Calculated properties

compound	symmetry	functional	harmonic heat capacity at 298 K by a learned potential [J/(mol K)]
ZrTi3Ni12	P-3m1	a learned potential, harmonic, at constant volume, on a structure that the potential relaxed and DFT didn't	366